First-principles data

Bi₃AuO₇ (C222₁); r2SCAN; O 2p orbital occupancy per atom: 4.9; DOS-weighted average of E − EF over occupied O 2p states: -3.23 eV
ScVFe₂ (P4/mmm); r2SCAN; shortest V–Fe bond length: 2.54 angstrom; shortest Sc–Fe bond length: 2.80 angstrom